First-principles data

PBE+U run on Cs2K4Mn2O5 (space group P42/mnm) finished: unit cell volume (Z = 2) = 603.2 Å³
DFT (PBEsol) run on MgCd3Te4 (space group Cm) finished: unit cell volume (16 atoms) = 543.8 Å³
HSE06+D3 run on C6H8B2O4 (space group P-1) finished: unit cell volume = 179.0 Å³, number of atoms in the cell = 20
Stillinger-Weber (force field) run on CdZn4Te5 (space group I-4m2) finished: unit cell volume = 588.8 Å³, number of formula units Z = 2
PBE+D3 run on LiHP2O6 (space group R32) finished: unit cell volume (hexagonal axes, Z = 3) = 206.6 Å³
DFT (r2SCAN) run on SrHg5Bi4 (space group P-3m1) finished: unit cell volume (Z = 1) = 317.8 Å³
HISS run on InGaAlBN4 (space group I-4) finished: unit cell volume = 162.9 Å³, number of atoms in the cell = 16
DFT-LDA run on AgCuAl2 (space group P6_3mc) finished: unit cell volume (8 atoms) = 117.8 Å³
DFT (r2SCAN) run on KAgSO4 (space group I-4) finished: unit cell volume (Z = 2) = 262.6 Å³, volume per atom = 18.76 Å³
DFT (r2SCAN) run on Mn2Ru3Si (space group Immm) finished: unit cell volume (Z = 4) = 310.6 Å³, volume per atom = 12.94 Å³
PBE+D3(BJ) run on TiTaSe4 (space group P-6m2) finished: unit cell volume = 127.6 Å³, number of atoms in the cell = 6
DFT (PBEsol) run on Pt3SiGe (space group Cmcm) finished: unit cell volume = 309.3 Å³, number of atoms in the cell = 20